DFT results

[an optimally tuned hybrid (PBE-based, with a spin-orbit correction)] monoclinic LaCuSe2 (#14): calculated direct–fundamental bandgap difference (optimally tuned hybrid functional) = 0.00 eV
[an optimally tuned hybrid (PBE-based, with a spin-orbit correction)] rhombohedral Ba3Lu4O9 (#146): calculated direct–fundamental bandgap difference (optimally tuned hybrid functional) = 0.00 eV